HSE06 predicts that tetragonal Fe₄CoSi in P4/mmm (remark: other calculations of this phase find no net moment) has a net moment m per formula unit of 12.71 μB.

vdW-DF3-opt2 gives Rh3Te2 in Cmcm a total magnetic moment of 0.00 μB per formula unit.

PBEsol predicts that cubic Fe₃In in Pm3̄m has a magnetic moment per formula unit of 7.01 μB.

r2SCAN gives orthorhombic NiAlGe₂ in Cmce a net moment per formula unit of 0.00 μB.

PBEsol predicts that orthorhombic BaPdBi in Pnma has a magnetic moment per formula unit of 0.00 μB.

vdW-DF gives tetragonal TaTiCo₆ in I4mm (remark: another spin order may be lower) a net moment m per formula unit of 4.61 μB.

PBEsol predicts that hexagonal Mn₄C₂PSe in P6̄m2 (remark: another spin order may be lower) has a total spin moment per formula unit of 6.43 μB.

r2SCAN predicts that rhombohedral YSb₃Se₆ in R3m has a total magnetic moment per formula unit of 0.00 μB.

r2SCAN+rVV10 predicts that LiHoP2S6 in P-31c (remark: 4f moments left out) has a total spin moment of 0.00 μB per formula unit.

r2SCAN+rVV10 gives hexagonal Rh₃InPb₂ in P6̄m2 a magnetic moment of 0.00 μB per formula unit.

r2SCAN gives trigonal Cu₂CoF₉ in P3̄m1 (remark: the magnetic order is undecided) a net magnetic moment of 0.00 μB per formula unit.

r2SCAN predicts that orthorhombic SnGe₃B₁₂ in Imm2 has a magnetic moment of 0.00 μB per formula unit.

r2SCAN+rVV10 predicts that tetragonal Mg₁₂Zn₂AlMoTe₁₆ in I4̄2m (remark: the magnetic order is undecided) has a net magnetisation of 5.00 μB per formula unit.

HSE06 predicts that tetragonal Cd₄TeSe₃ in I4̄2m has a net magnetisation of 0.00 μB per formula unit.

r2SCAN predicts that hexagonal Zr₅Si₃O in P6₃/mcm has a net moment m per formula unit of 0.00 μB.

r2SCAN gives Fe2Ru3Ir7 in Fmmm a total magnetic moment of 0.00 μB/formula unit.